Calculated properties

monolayer WSi2N4 on In(101) was studied in r2SCAN+rVV10, where its unrelaxed work of separation equals 0.311 J/m², its spacing equals 3.545 Å, its work function of the contact equals 3.934 eV and its change of vacuum level on adding the sheet equals -0.302 eV.